First-principles data

Calculations on NdPt$_{2}$In$_{7}$ (107) [No. 139] with r²SCAN+rVV10 yield a surface energy σ of 1.18 J/m^2.

Calculations on InGa$_{3}$Te$_{4}$ (0001) [No. 143] with r²SCAN+rVV10 yield a surface energy σ of 0.09 J/m^2.

With DFT-PBEsol, we obtain for B$_{2}$PSb (11$\bar{2}$0) [No. 160] (6.9 Å thick film) a surface energy σ of 1.30 J/m^2.

With DFT (r2SCAN), we obtain for Nb$_{2}$Fe (11$\bar{2}$0) [No. 164] a surface energy σ of 2.31 J/m^2.

With CHGNet 0.3.0 (machine-learned potential), we obtain for GdCuCd (10$\bar{1}$0) [No. 189] (6.4 Å thick film) a surface energy σ of 0.80 J/m^2.

Calculations on the (111) surface of Pt3Ga7 [Im-3m] with DFT (r2SCAN) yield a surface energy σ of 0.98 J/m^2.

With DFT (r2SCAN), we obtain for Be$_{2}$Si$_{2}$As$_{3}$P (100) [No. 5] (half a layer of As termination above BeSi) a surface energy σ of 1.29 J/m^2.

With DFT (r2SCAN), we obtain for half-Heusler yttrium platinum antimonide (110) (YPtSb termination above YPtSb) a surface energy σ of 1.24 J/m^2.

With DFT-PBEsol, we obtain for Ti$_{2}$CoZn (110) [No. 123] (10.6 Å thick film) a surface energy σ of 1.96 J/m^2.

Calculations on the (10-11) surface of Fe6Co [R-3m] with DFT (r2SCAN) yield a surface energy σ of 2.77 J/m^2.

With DFT (r2SCAN), we obtain for Mn$_{5}$FeGe$_{3}$ (11$\bar{2}$0) [No. 193] a surface energy σ of 1.23 J/m^2.

With DFT (r2SCAN), we obtain for HfIrZn (021) [No. 63] a surface energy σ of 1.91 J/m^2.

Calculations on Ce$_{2}$Ru$_{3}$Ir$_{3}$B$_{4}$ (20$\bar{2}$1) [No. 191] with DFT (r2SCAN) yield a surface energy σ of 2.41 J/m^2.

With r²SCAN+rVV10, we obtain for a (010) slab of C$_{6}$H$_{5}$K$_{2}$NaO$_{7}$ (dipotassium sodium citrate) [No. 2] (K termination above 2 O) a surface energy σ of 0.37 J/m^2.

Calculations on Ti$_{2}$WAl (110) [No. 123] (6.8 Å thick film) with r²SCAN+rVV10 yield a surface energy σ of 2.66 J/m^2.

Calculations on the (100) surface of BaAg2In2 [P4/nmm] (9.5 Å film) with hybrid DFT (HSE06) (remark: doubtful: it includes the strain energy of another functional's geometry) yield a surface energy σ of 0.63 J/m^2.